SnBi6Se10 (R-3m, rhombohedral) / r2SCAN+rVV10 / me* (∥ ab) 0.15 m₀ / effective mass of electrons along the crystallographic c axis 1.8 m₀